Within r²SCAN, Zr$_{6}$In$_{5}$Al in Immm, no. 71 is found to have a lightness (L*) of 73, an a* coordinate in CIELAB color space of 3, a CIELAB yellow-blue coordinate b* of 0.00 and a CIELAB chroma C* of 3.